First-principles data

| formula | symmetry | method | lowest plasmon energy for the electric field along the most conductive direction or averaged over directions [eV] |
|---|---|---|---|
| K₈TaMo₇O₂₄ | Pm3̄m | r2SCAN, for the best-conducting or the mean polarisation | 2.04 |